{"compound": "Y2O2S", "space_group": "C2/c", "system": "on the lattice of Bi2O2S", "method": "HSE", "calculated minimum direct band gap [eV]": 3.214}
{"compound": "Fe3Al2Si3", "space_group": "P-1, triclinic", "method": "r2SCAN with spin–orbit coupling", "remark": "The undoped crystal's own electrons and holes change the coefficient by 10 μV/K or more up to 10¹⁹ per cm³ at 600 K and up to 10²⁰ at 900 K, and the second set's often at heavier doping and lower temperature too. Those values hang on the gap, and on giving electrons and holes the same relaxation time. HSE06 gives these bands a gap of 1.00 eV", "relaxation-time-normalized conductivity at 300 K (undoped, third-highest principal value) [×10¹⁸ per Ω m s]": 0.0015, "relaxation-time-normalized conductivity at 600 K (undoped, third-highest principal value) [×10¹⁸ per Ω m s]": 0.21, "relaxation-time-normalized conductivity at 900 K (undoped, third-highest principal value) [×10¹⁸ per Ω m s]": 1.2}
{"compound": "Ti6NbCN6", "space_group": "R3m, rhombohedral", "system": "spin-orbit: if heavy", "method": "r2SCAN with the coupling to phonons", "γ (r2SCAN, with SOC correction if any) [mJ/(mol K²)]": 26.02}
{"compound": "Ti2Co3Sn", "space_group": "P-3m1, trigonal", "method": "r²SCAN", "mean Bader charge on titanium atoms [e]": 1.35, "mean Bader charge on cobalt atoms [e]": -0.86, "mean Bader charge on tin atoms [e]": -0.11}
{"compound": "Hf2C", "space_group": "P42/mnm, tetragonal", "method": "r²SCAN", "cell volume per atom [Å^3/atom]": 16}
{"compound": "Rb2Li2SiO4", "space_group": "P-1, triclinic", "system": "Si_Li, Wyckoff position 2i (0.43, 0.19, 0.44), at the chemical potential limit that most favours the defect", "method": "r2SCAN with HSE06 band edges", "remark": "further charges may be stable", "E_form at the VBM (q = +3) [eV]": -5.78, "E_form at the VBM (q = +2) [eV]": -3.13, "E_form at the VBM (q = +1) [eV]": -0.82}
{"compound": "Ba2HfTiO6", "space_group": "P4mm", "system": "Hf on Ba's site", "method": "r2SCAN with HSE06 band edges", "remark": "further charges may be stable", "ZPL position for hole capture by a center of charge +1 [eV]": 3.56, "relaxation energy for hole capture in charge state +1 [eV]": 0.88, "average phonon energy ⟨ħω⟩ for hole trapping at a defect of charge +1 [meV]": 78, "S (Huang–Rhys, lower bound) for h⁺ capture at q = +1": 11.3, "crossing-point barrier for nonradiative multiphonon hole capture by the center in charge state +1 [eV]": 2.03, "PL peak position for radiative hole capture by the +1 charge state [eV]": 2.68}
{"compound": "Mg6MnSe8", "space_group": "Fm-3m", "method": "r²SCAN", "mean Bader charge on magnesium atoms [e]": 1.69, "mean Bader charge on manganese atoms [e]": 1.21, "mean Bader charge on selenium atoms [e]": -1.42}
{"compound": "Co3GeSe5", "space_group": "P2/m, monoclinic", "method": "r²SCAN", "modulus of elasticity in shear [GPa]": 72, "Young's modulus [GPa]": 179}
{"compound": "TaNb5Ru2", "space_group": "I4/mmm", "method": "r²SCAN", "plasma frequency ω_p [eV]": 5.66, "rms Fermi velocity ⟨v_F²⟩^(1/2) [×10⁵ m/s]": 6.61, "interconnect figure of merit ρλ [×10⁻¹⁶ Ω m²]": 10.9, "ω_p,min [eV]": 5.45, "highest plasma frequency ω_p in any direction [eV]": 5.76, "product of resistivity and electron mean free path along the most favourable axis [×10⁻¹⁶ Ω m²]": 10.3}
{"compound": "In2Al3P2Sb3", "space_group": "R3m, rhombohedral", "method": "HSE", "calculated bandgap [eV]": 0.2}
{"compound": "Nb2O5(100) with a Pd(111) overlayer", "method": "r2SCAN+rVV10 with HSE06 band edges", "Schottky barrier Φ_n [eV]": 0.70}
{"compound": "KTl2Sb", "space_group": "Cmcm", "method": "r2SCAN+rVV10", "D(E_F) with spin-orbit interaction [per eV per atom]": 0.19}
{"compound": "BaMgO2", "space_group": "Cmcm, orthorhombic", "method": "r²SCAN", "electron density-of-states effective mass [m0]": 0.65, "N_C (300 K) [cm^-3]": 1.3e+19, "energy separation to the next conduction band [eV]": 1.36, "effective hole mass [m0]": 2.0, "density of states effective mass of holes [m0]": 3.8, "VB effective density of states at 300 K [cm^-3]": 1.9e+20}
{"compound": "CsNaWS4", "space_group": "P21/m", "method": "r2SCAN+rVV10", "valence-band separation E_v1 − E_v2 [eV]": 0.02}
{"compound": "Pd2Cu", "space_group": "I4/mmm", "system": "(001) surface, 11.0 Å film", "method": "PET-OMat-S (machine-learned potential)", "specific surface energy [J/m²]": 1.5}
{"compound": "BaCaMgSbAs", "space_group": "Cmc21, orthorhombic", "method": "r2SCAN+rVV10", "elastic modulus c44 [GPa]": 24.2, "elastic modulus c55 [GPa]": 24.4, "elastic modulus c66 [GPa]": 35.0}
{"compound": "Sr2MnMoN4", "space_group": "Pmmn, orthorhombic", "method": "r²SCAN", "EFG V_zz (Sr) [×10²¹ V/m²]": 9.13, "(V_xx − V_yy)/V_zz at the Sr site": 0.72, "Sr quadrupolar coupling constant C_Q (absolute value) [MHz]": 67.4, "highest nuclear quadrupole resonance frequency of strontium [MHz]": 10.7, "EFG V_zz (Mn) [×10²¹ V/m²]": -3.37, "(V_xx − V_yy)/V_zz at the Mn site": 0.46}
{"compound": "RbLiSiF6", "space_group": "P312", "method": "r2SCAN with spin–orbit coupling", "valence-band spin splitting [meV]": 2, "spin-orbit-induced spin splitting in the conduction band [meV]": 0.00}
{"compound": "MgBiO3", "space_group": "R3, rhombohedral", "method": "r²SCAN", "remark": "without LO-TO splitting", "highest optical phonon frequency at Γ [cm^-1]": 602}
{"compound": "Ba(PF6)F", "space_group": "P-1, triclinic", "system": "Y_Ba, under the most favorable growth conditions for the defect", "method": "r2SCAN with HSE06 band edges", "E_form (E_F at midgap) [eV]": 1.04}
{"compound": "Ba4BiTe2Br", "space_group": "I4/mmm, tetragonal", "system": "constrained to the Sr4BiTe2Br lattice", "method": "HSEsol", "calculated minimum direct band gap [eV]": 0.377}
{"compound": "C6H4BrCu2N5", "space_group": "Cc, monoclinic", "method": "r2SCAN+rVV10", "elastic modulus c46 [GPa]": 3.6}
{"compound": "Np2O4F", "space_group": "R-3m, rhombohedral", "method": "HSE", "calculated E_g (one spin channel) [eV]": 5.15}
{"compound": "Sm2O2Se", "space_group": "P-3m1", "method": "r²SCAN", "root-mean-square displacement of Sm along one axis at 298 K [Å]": 0.065, "root-mean-square displacement of O along one axis at 298 K [Å]": 0.077, "root-mean-square displacement of Se along one axis at 298 K [Å]": 0.075}
{"compound": "Hf2MoAg", "space_group": "P4/mmm, tetragonal", "method": "r²SCAN", "remark": "without LO-TO splitting", "highest optical phonon frequency at Γ [cm^-1]": 202}
{"compound": "CaCuSb", "space_group": "P63/mmc", "system": "Ca on Cu's site, in the growth that favours it most", "method": "r2SCAN with HSE06 band edges", "E_form (E_F at midgap) [eV]": 2.65}
{"compound": "cubic CuI(110)/hexagonal Ba4Ta2O9(10-10) heterostructure", "method": "r2SCAN+rVV10 with HSE06 band edges", "VBO (CuI relative to Ba4Ta2O9) [eV]": 0.953, "CBO (CuI relative to Ba4Ta2O9) [eV]": -2.09}
{"compound": "Sr3In11", "space_group": "Immm", "method": "r2SCAN+rVV10", "incompressibility [GPa]": 43}
{"compound": "I4/mmm SrO2(001) on Fm-3m LiI(110)", "method": "r2SCAN+rVV10", "work of interfacial separation [J/m²]": 0.329, "shortest nearest-neighbour distance across the interface [Å]": 1.98, "interface dipole barrier [eV]": -0.861}
{"compound": "SiGe", "space_group": "P-6m2", "system": "-1.5% biaxial strain in the (10-10) plane", "method": "HSE", "calculated minimum direct band gap [eV]": 1.328, "energy relative to the unstrained structure [meV atom⁻¹]": 6.480, "half-trace of the in-plane stress tensor (compression negative) [GPa]": -3.184}
{"compound": "KIrIn3", "space_group": "Pm-3m, cubic", "method": "r²SCAN", "mean Bader charge on potassium atoms [e]": 0.72, "mean Bader charge on iridium atoms [e]": -1.42, "mean Bader charge on indium atoms [e]": 0.23}